DFT results

1. rhombohedral Al₃O₃(PO₄) in R3m: r2SCAN meta-GGA total spin moment 0.00 μB per formula unit
2. monoclinic Ga₃BO₆ in Cm: r2SCAN meta-GGA total spin moment 0.00 μB per formula unit
3. tetragonal CrZrN₂ in P4/mmm: MS2 (remark: another spin order may be lower) total spin moment 2.60 μB per formula unit
4. cubic YRe₂ in Fd-3m: r2SCAN meta-GGA total spin moment 0.00 μB per formula unit
5. GdAlO₃ perovskite: RPBE (remark: in its own antiferromagnetic order) total spin moment 0.00 μB per formula unit
6. monoclinic Cu₅S₂Cl₃ in C2: r2SCAN meta-GGA total spin moment 0.00 μB per formula unit
7. orthorhombic BaLaRu₂O₆ in Cmmm: r2SCAN meta-GGA (remark: the magnetic order is undecided) total spin moment 3.0 μB per formula unit
8. Sr3Gd4O9 in R3: r2SCAN meta-GGA total spin moment 0.00 μB per formula unit